DFT results

r2SCAN+U shifted to the HSE06 gap run on SrUVO6 in P312 finished: calculated blueshift of the absorption onset from the bandgap = 0.15 eV, direct-transition absorption onset at α = 10 × 10⁴ cm⁻¹ = 3.38 eV, direct optical absorption coefficient α at λ = 589 nm = 0.00 per μm, theoretical maximum power conversion efficiency of a 0.5 μm thick solar cell from direct absorption = 6.5 %